DFT results

formula, symmetry, method, unit cell volume [Å³], number of formula units Z
NiIr8, Immm, MACE-MPA-0 (machine-learned potential), 254.1, 2